Calculated properties

When rhombohedral Sr2BiIrO6(0001) (space group R-3) (a half layer of Bi termination above Sr) is calculated with r²SCAN, the tensile surface stress averaged over directions is 2.8 N/m.

We ran r²SCAN on NiAs-type TiAs(10-11) (a half layer of Ti termination above As) and found that its tensile surface stress averaged over directions is -0.2 N/m.

When tetragonal Cr5Si3(101) (Cr termination above Si) is calculated with r²SCAN, the tensile surface stress averaged over directions is -1.2 N/m.

We ran r²SCAN on tetragonal TbCo2Si2(001) (space group I4/mmm) (a half layer of Tb termination above Si) and found that its tensile surface stress averaged over directions is 1.0 N/m.

When rhombohedral TlYbS2(10-11) (space group R-3m) (a half layer of Tl termination above S) is calculated with r²SCAN, the tensile surface stress averaged over directions is 0.5 N/m.

When monoclinic La2YHfAs4(001) (space group P2/m) (a half layer of La termination above 2 As) is calculated with r2SCAN+rVV10, the tensile surface stress averaged over directions is 0.8 N/m.

We ran r²SCAN on cubic ErAl2(100) (space group Fd-3m) (a half layer of Er termination above 2 Al) and found that its tensile surface stress averaged over directions is 1.1 N/m.

We ran r²SCAN on monoclinic Zr5NbC5(010) (space group C2/m) (Zr5NbC5 termination above Zr5NbC5) and found that its tensile surface stress averaged over directions is 2.7 N/m.